According to the study of a defect in HSE06 (with r2SCAN's lattice and size correction), interstitial Co in Ga2MoO6 (P42/mnm) has a HSE06 energy separation between the deepest defect level and the nearest band edge of 0.87 eV.

At the the study of a defect in HSE06 (with r2SCAN's lattice and size correction) level, Sb_Ca in SnCa6O8 (#225) shows a HSE06 energy separation between the deepest defect level and the nearest band edge of 2.44 eV.